DFT results

* Pr2Fe2Si2C (space group C2/m): DFT (r2SCAN) (remark: With all its spins parallel, the crystal lies 77 meV per spin above this order in r2SCAN, which is far less than in the model. So its spins don't follow the model, and none of these values can be relied on) Curie–Weiss temperature excluding 4f moments -909 K
* PrFeGe3 (space group I4mm): DFT (r2SCAN) Curie–Weiss temperature excluding 4f moments 386 K